First-principles data

| Crystal | Symmetry | Case | Theory | Remark | Result |
|---|---|---|---|---|---|
| defect chalcopyrite CdGa2Te4 | I-4 | - | r²SCAN+rVV10 | - | highest lattice vibrational frequency 225 cm-1; highest longitudinal-optic mode frequency at the Brillouin zone centre 225 cm-1; average phonon frequency ⟨ω⟩ 121 cm-1; Debye temperature θ_D from the average phonon frequency 232 K; width of the widest forbidden frequency range between phonon bands 13 cm-1; zero-point vibrational energy (ZPVE) 22.5 meV/atom |
| melilite-type Sr₂ZnGe₂OS₆ | - | (110) facet, terminated by a half-occupied layer of Zn, with 2 S beneath, from the bulk band edges | r2SCAN | - | surface electron affinity χ 3.35 eV |
| amorphous Hf₁₈.₁₈Si₁₈.₁₈O₄₅.₄₅N₁₈.₁₈ | - | H interstitial defect, mean over sites | HSE06 | this method missed its lab check in oxides; a learned potential made the glass; only 2 of 6 sites gave a value | E_t − E_V, vertical transition 0 → +1 2.42 eV; vertical transition level (0 → +1), depth below the conduction band minimum 2.05 eV |
| CoAs₂O₄ | P4₂/m, No. 84 | - | r²SCAN+U shifted to the HSE06 gap | - | refractive index perpendicular to the c axis at 589 nm 2.01; refractive index at 589 nm for light polarized along c 2.11 |
| InSiTe3 | P-31m | sheet, 1 layer | rev-vdW-DF2 | - | reciprocal of the direction-averaged inverse hole effective mass 0.324 m_e |
| Rb₂NpSnSe₄ | P2/m, No. 10 | - | HSE06 | - | calculated direct band gap 1.04 eV |
| BaPdH₂ | R3̄m, No. 166 | - | PBEsol | - | lowest q = 0 optical phonon frequency ν_opt (minus sign if imaginary) 63.92 cm-1 |
| LiVCl₃ | C2/m, No. 12 | - | r²SCAN+U | - | density-of-states mass of conduction electrons 11 m_e; conduction-band effective DOS at 300 K 9.7e+20 cm⁻³; gap to the next-higher conduction band in the same spin channel 0.10 eV; hole mass 18 m_e; density of states effective mass of holes 20 m_e; VB effective density of states at 300 K 2.2e+21 cm⁻³ |
| DyPtBi | F4̄3m, No. 216 | - | r2SCAN | may be too low, without LO-TO splitting | highest lattice vibrational frequency 147 cm-1 |
| Sc6Zr2O | C2/m | - | r2SCAN | - | d ln M/d ln V 1.00; incompressibility K 73.2 GPa |
| EuCm(PO₄)₂ | I4̄m2, No. 119 | - | r2SCAN | - | Eu spin moment magnitude (with SOC) 5.98 μ_B; magnitude of the Cm spin magnetic moment with spin-orbit coupling 6.22 μ_B; net spin moment μ_S from a spin-orbit calculation 6.75 μB per formula unit |
| Ag5BiO4 | P21/c | - | r2SCAN | - | energy above hull (E_hull) 0.0 meV/atom; cohesive energy E_c 3.25 eV/atom; crystal density 8.19 g/cm^3; formation enthalpy with spin-orbit coupling -0.403 eV/atom |
| ScCo₄Sn₂Ge₄ | I4̄2m, No. 121 | - | r2SCAN | - | distance between the nearest cobalt and germanium atoms 2.27 Å; distance between the nearest cobalt and tin atoms 2.51 Å; distance between the nearest scandium and germanium atoms 2.92 Å |
| Li₂MgGa | F4̄3m, No. 216 | partner: Mg(0001), face: (1 1 0) | r2SCAN | - | work of adhesion W_ad on Mg(0001) (r2SCAN) 1.29 J m⁻² |
| InGaSiF₆ | P3m1, No. 156 | - | r2SCAN | - | average Bader charge of In 0.98 e; average Bader charge of Ga 0.91 e; average Bader charge of Si 3.41 e; average Bader charge of F -0.88 e |
| BaFe₂IrO₆(O₂) | C2/m, No. 12 | - | r²SCAN+U | - | average Bader charge of Ba 1.66 e; average Bader charge of Fe 1.87 e; average Bader charge of Ir 2.33 e; average Bader charge of O -0.97 e |
| titanite-type CaAlSiO₄F | - | B substitutional on Si, in the growth that favours it most | r²SCAN with HSE06 band edges | further charges may be stable | formation energy (charge 0, Fermi level at VBM) 2.71 eV; formation energy (charge -1, Fermi level at VBM) 4.43 eV |
| P6/mmm SrPd5(10-10) on I4/mmm Sr4As2O(110) | - | - | r²SCAN+rVV10 | - | shortest film–substrate distance 2.18 Å; interface dipole Δ 3.38 eV |
| KLiMnO2 | C2/m | spins ferromagnetic | HISS | doubtful | reciprocal of the direction-averaged inverse hole effective mass 1.456 m_e |
| Co2Ir3Pt2 | Cmmm | - | r2SCAN | - | Fermi-level DOS projected onto Co 3d orbitals (per eV per Co atom) 1.25; Fermi-level DOS projected onto Ir 5d orbitals (per eV per Ir atom) 0.75; Fermi-level DOS projected onto Pt 5d orbitals (per eV per Pt atom) 0.59 |
| Al₂Si₈C₉O | Cm, No. 8 | - | HSE06 | - | calculated E_g 3.10 eV |
| FeCo2InN | P4/mmm | - | PBEsol | - | C13 124.0 GPa; C33 334.9 GPa; C44 79.04 GPa; maximum local spin moment 1.539 μ_B; ν_H 0.295; isotropic aggregate V_P 5.986 km s⁻¹ |
| τ-MnAl | P4/mmm | (101) surface | BEEF-vdW, on RPBE's structures | - | COOH adsorption energy (BEEF-vdW) -1.10 eV; BEEF-vdW adsorption energy difference (COOH minus HCOO) 0.63 eV; HCOO adsorption energy (BEEF-vdW) -1.73 eV |
| VPN₃ | Amm2, No. 38 | - | r2SCAN | - | E_f -0.71 eV/atom |
| MgHg₂CdTe₄ | I4̄2m, No. 121 | - | r²SCAN+rVV10 | - | vibrational Helmholtz free energy at 50 K 17 meV/atom; vibrational Helmholtz free energy at 100 K 8 meV/atom; vibrational Helmholtz free energy at 200 K -26 meV/atom; vibrational Helmholtz free energy at 298 K -70 meV/atom; vibrational Helmholtz free energy at 600 K -252 meV/atom; vibrational Helmholtz free energy at 1000 K -553 meV/atom |
| MgRhIr2B | P4/mmm | - | r2SCAN | - | interband ε_2 at 3 eV 16; interband ε_2 at 5 eV 6.0 |
| Cs4UO2(CO3)3 | C2/c | - | HSE06 | - | calculated E_g 4.18 eV |
| Ti2InC | R3m | - | r2SCAN | - | E_f -0.80 eV/atom |
| KLaTe₂ | R3̄m, No. 166 | H interstitial defect | HSE06 | - | trap level E_t − E_v (+/-) 1.10 eV; trap depth E_c − E_t (+/-) 1.11 eV |
| Ga₂AlTe₃ | C2/m, No. 12 | - | r²SCAN+rVV10 | - | Pugh's ratio B/G 1.60; longitudinal sound velocity v_L 2.93 km s⁻¹; sound velocity v_T (shear mode) 1.71 km s⁻¹; Debye sound velocity v_D 1.90 km s⁻¹; Debye temperature 180 K; κ_L,min 0.36 W m⁻¹ K⁻¹ |
| BaAu₂O₄ | I4₁/a, No. 88 | +2.4% uniaxial strain along [001], other dimensions held | r2SCAN | - | average nearest-neighbor distance 2.126 Å; minimum first-shell coordination distance d_min of Ba 2.768 Å; longest center-to-vertex distance in the Ba coordination polyhedron 2.830 Å |
| Ti₂InN MAX phase | - | Sc substitutional on In, 1 in 8 | r2SCAN | - | lattice parameter a 3.060 Å; length of lattice vector c 14.17 Å; doped-site bond distance d_avg, averaged over the 12 nearest neighbours 3.045 Å; ΔV/V (per-atom volumes) 0.457 % |